Calculations on α-quartz GeO2 in P3221 with rigid-ion Morse (force field) yield a volume of the unit cell of 149.6 Å³, a number of formula units Z of 3 and a volume per atom of 16.62 Å³.

Calculations on Al1 As2 In2 P1 in Pm with PET-MAD-S 1.6 (machine-learned potential) yield a unit cell volume (12 atoms) of 307.3 Å³.

Calculations on Cs1 Ga1 Hg2 Te4 in I222 with HSE06 hybrid DFT yield a conventional cell volume (Z = 2) of 657.0 Å³.

With OFR2, we obtain for C4 Si1 Ta2 V1 in P3m1 a volume of the conventional unit cell (Z = 1) of 100.3 Å³.

With PET-OMat-S (machine-learned potential), we obtain for Ba2 Ca2 Cd1 Zn1 in Amm2 a volume of the conventional unit cell of 489.9 Å³, a number of atoms in the cell of 12 and a volume per atom of 40.83 Å³.

With r2SCAN meta-GGA, we obtain for Ca3 Mg7 Pt4 in C2/m a unit cell volume (Z = 2) of 598.4 Å³.

Calculations on Mo1 S2 Se2 W1 in P3m1 with PBE+D3(BJ) yield a unit cell volume (12 atoms) of 222.3 Å³.

With r2SCAN+rVV10, we obtain for matlockite-type BaClF in P4/nmm a unit cell volume of 137.6 Å³, a number of atoms in the cell of 6 and a volume per atom of 22.94 Å³.